With PET-OMat-S (machine-learned potential), we obtain for L12 Fe3Ga in Pm-3m a unit cell volume (4 atoms) of 48.83 Å³.

With SevenNet-l3i5 (machine-learned potential), we obtain for ordered Ti0.5Hf0.5B in Amm2, orthorhombic a unit-cell volume of 94.79 Å³ and a number of atoms in the cell of 8.

With r²SCAN, we obtain for MoMg4TeO10 in Amm2, orthorhombic a conventional cell volume (Z = 2) of 383.8 Å³ and a volume per atom of 12.00 Å³.

Calculations on CoSbSe in P2/m, monoclinic with r²SCAN yield a unit-cell volume of 113.2 Å³ and a number of formula units Z of 2.

With GGA-PBEsol, we obtain for ZnAg2IrSc4 in R-3m, rhombohedral a unit cell volume (hexagonal axes, Z = 3) of 436.3 Å³ and a volume per atom of 18.18 Å³.

Calculations on AlSb (aluminum antimonide) in P42/mnm, tetragonal with GGA-PBEsol yield a conventional cell volume of 245.6 Å³, a number of formula units Z of 4 and a volume per atom of 30.71 Å³.

Calculations on CsCl-type rhodium aluminide with vdW-DF2 yield a volume of the unit cell (2 atoms) of 28.60 Å³ and a volume per atom of 14.30 Å³.

With LDA, we obtain for Zr5C2N3 in R-3m, rhombohedral a volume of the unit cell (hexagonal axes, 30 atoms) of 358.1 Å³.

With r²SCAN, we obtain for AgCl3 in R-3m a cell volume V (hexagonal axes, 12 atoms) of 316.6 Å³.

With WC, we obtain for ZnAl in Cm, monoclinic a unit cell volume of 184.5 Å³, a number of atoms in the cell of 12 and a volume per atom of 15.37 Å³.

With HISS+SOC, we obtain for Co2NiFeZr8 in P422, tetragonal a volume of the unit cell (Z = 1) of 221.8 Å³.

With r²SCAN+rVV10, we obtain for Ga2SrAs2 in P2/m, monoclinic a unit cell volume (20 atoms) of 481.0 Å³ and a volume per atom of 24.05 Å³.

With r²SCAN+rVV10, we obtain for AuRb4OI in Cmcm, orthorhombic a volume of the conventional unit cell (28 atoms) of 1047 Å³ and a volume per atom of 37.39 Å³.

With r²SCAN, we obtain for PaCaSb2 in P4/mmm, tetragonal a conventional cell volume of 124.3 Å³, a number of formula units Z of 1 and a volume per atom of 31.07 Å³.

With r²SCAN+rVV10, we obtain for SnAgCaTe3 in P21/m, monoclinic a cell volume (Z = 2) of 352.7 Å³ and a volume per atom of 29.39 Å³.

Calculations on NpAuCl6 in P-1, triclinic with r²SCAN+rVV10 yield a unit cell volume of 219.2 Å³ and a number of formula units Z of 1.

With PET-OMat-S (machine-learned potential), we obtain for CrBaO2 in P4/mmm, tetragonal a cell volume (4 atoms) of 65.48 Å³ and a volume per atom of 16.37 Å³.

Calculations on Ag6GeO4(SO4) in I41/amd with HSE yield a unit cell volume (64 atoms) of 932.5 Å³ and a volume per atom of 14.57 Å³.

With GGA-PBE, we obtain for wurtzite AlP in P63mc a cell volume V (Z = 2) of 83.44 Å³.

Calculations on Ni2Pt3Ba in P6/mmm, hexagonal with LDA yield a unit cell volume of 99.91 Å³ and a number of atoms in the cell of 6.

With GGA-PBEsol, we obtain for NaCl-type cadmium telluride a unit-cell volume (Z = 4) of 216.0 Å³.

Calculations on GaFe3Mn4La6SrO24 in R3, rhombohedral with HSE yield a unit cell volume (hexagonal axes, Z = 3) of 1360 Å³ and a volume per atom of 11.62 Å³.

Calculations on Pd2Ni6N in Fm-3m with SevenNet-l3i5 (machine-learned potential) yield a cell volume (Z = 4) of 398.9 Å³ and a volume per atom of 11.08 Å³.

With GGA-PBE, we obtain for GaCr2PrC in Cmcm, orthorhombic a unit-cell volume of 310.0 Å³ and a number of formula units Z of 4.

With r²SCAN, we obtain for Zn3BN3 in Pnma, orthorhombic a conventional cell volume (Z = 4) of 325.9 Å³.

With GGA-PBEsol, we obtain for BiNbLi2O6 in R-3, rhombohedral a cell volume V (hexagonal axes) of 336.6 Å³ and a number of atoms in the cell of 30.

With r²SCAN, we obtain for ZrAs2 (zirconium diarsenide) in P4/nmm, tetragonal a cell volume of 115.7 Å³ and a number of formula units Z of 2.

Calculations on Ag24NO32As7 in I23, cubic with HSE yield a cell volume V (128 atoms) of 1862 Å³.

Calculations on Co3Sb in Pm-3m, cubic with vdW-DF-cx yield a volume of the conventional unit cell (4 atoms) of 49.67 Å³.

Calculations on Ag6RbCsTe3S in Cm, monoclinic with r²SCAN yield a conventional cell volume of 862.7 Å³ and a number of formula units Z of 2.

Calculations on Sc2Ti3IrO12 in P2/c with r²SCAN+U yield a unit cell volume (36 atoms) of 391.0 Å³.

With GGA-PBEsol, we obtain for ordered PbSe0.8Te0.2 in P3m1, trigonal a cell volume V of 727.2 Å³ and a number of atoms in the cell of 20.